Ca₂MnPaO₆ in P2₁/c, monoclinic / r2SCAN+U shifted to the HSE06 gap / refractive index at 589 nm (at 54° from c): 1.99 / refractive index at 589 nm (along b): 2.08 / refractive index at 589 nm (at 24° from a): 2.10
HgCr(SeO₄)₂ in C2/m, monoclinic / r2SCAN shifted to the HSE06 gap / refractive index at 589 nm (nearly perpendicular to the ac plane): 1.59 / refractive index at 589 nm (at 16° from a): 1.98 / refractive index at 589 nm (at 8° from c): 2.28
PbLa₃O₆ in R3̄, rhombohedral / r2SCAN shifted to the HSE06 gap / refractive index at 589 nm (across c): 2.14 / refractive index at 589 nm (along c): 2.11
Rb3CeSm3S8 in R-3m / r2SCAN+rVV10 shifted to the HSE06 gap / refractive index at 589 nm (across c): 2.35 / refractive index at 589 nm (along c): 2.11
KBaPaO₄ in I4mm, tetragonal / r2SCAN shifted to the HSE06 gap with spin–orbit coupling / refractive index at 589 nm (across c): 1.84 / refractive index at 589 nm (along c): 1.91
C9H13CuN4S4 in P-1 / r2SCAN+rVV10 shifted to the HSE06 gap / refractive index at 589 nm (at 22° from a): 1.71 / refractive index at 589 nm (along b): 2.29 / refractive index at 589 nm (at 42° from c): 3.38
SrLaCoMnO₆ in Cm, monoclinic / r2SCAN+U shifted to the HSE06 gap / refractive index at 589 nm (along b): 2.59 / refractive index at 589 nm (at 3° from c): 2.61 / refractive index at 589 nm (nearly perpendicular to the bc plane): 2.98
C10H8BiCl3N2 in P-1 / r2SCAN+rVV10 shifted to the HSE06 gap / refractive index at 589 nm (at 43° from c): 1.78 / refractive index at 589 nm (at 44° from b): 2.05 / refractive index at 589 nm (at 37° from a): 2.07